First-principles data

- SrLi (#221): PBE+D3 cell volume V 75.83 Å³, number of formula units Z 1
- Cs2C2O4(CO3) (P21): r²SCAN unit-cell volume (Z = 2) 454.3 Å³, volume per atom 18.93 Å³
- HfSnS4 (#164): r2SCAN+rVV10 volume of the conventional unit cell (Z = 1) 135.9 Å³
- V5RhSi2 (#115): r²SCAN unit-cell volume (8 atoms) 101.9 Å³
- Hf6CNO (#149): GGA-PBEsol volume of the unit cell 136.9 Å³, number of atoms in the cell 9
- Ti2Co5SiB2 (P4/mbm): r²SCAN volume of the conventional unit cell 204.2 Å³, number of atoms in the cell 20
- TiFeCuIn (#216): OFR2 (remark: not the ground state) volume of the conventional unit cell 232.8 Å³, number of formula units Z 4
- Ti4In2CN (P-3m1): GGA-PBEsol conventional cell volume 114.9 Å³, number of formula units Z 1
- Ga4SnSb2S (#42): r²SCAN volume of the unit cell (96 atoms) 2596 Å³, volume per atom 27.04 Å³
- GaAlPSb (#156): DFT-LDA volume of the conventional unit cell 95.13 Å³, number of formula units Z 1, volume per atom 23.78 Å³
- Cu2GeO3 (#9): r²SCAN unit cell volume 298.3 Å³, number of formula units Z 4, volume per atom 12.43 Å³
- L10 FePd (P4/mmm): r²SCAN cell volume V (Z = 1) 27.38 Å³, volume per atom 13.69 Å³
- Pd3Ge (Pmmn): r²SCAN cell volume V (Z = 2) 118.4 Å³, volume per atom 14.80 Å³
- Mn3Ni24AlGe4 (#221): r²SCAN unit cell volume 354.9 Å³, number of atoms in the cell 32, volume per atom 11.09 Å³
- Ga4PAsSb2 (#1): PET-OMat-S (machine-learned potential) unit cell volume 416.1 Å³, number of formula units Z 2, volume per atom 26.00 Å³
- HfAuAl (#216): optPBE-vdW cell volume V (Z = 4) 249.0 Å³
- PtAu8 (#139): PET-OMAD-S (machine-learned potential) cell volume V 300.1 Å³, number of atoms in the cell 18, volume per atom 16.67 Å³
- AlGe (#36): r²SCAN volume of the unit cell (Z = 4) 172.7 Å³
- La2CaSnO6 (#148): GGA-PBE unit cell volume (hexagonal axes, Z = 3) 450.1 Å³
- Ag7Cu (#225): rev-vdW-DF2 conventional cell volume 530.7 Å³, number of atoms in the cell 32
- K6ZnS4 (#186): GGA-PBEsol conventional cell volume 612.2 Å³, number of formula units Z 2
- CoCu (#166): EAM (force field) unit cell volume (hexagonal axes) 68.64 Å³, number of formula units Z 3, volume per atom 11.44 Å³
- HfV2In4 (#139): MS-PBEl unit cell volume 269.2 Å³, number of atoms in the cell 14, volume per atom 19.23 Å³
- PuClF2 (#63): r2SCAN+U unit cell volume 281.9 Å³, number of atoms in the cell 16, volume per atom 17.62 Å³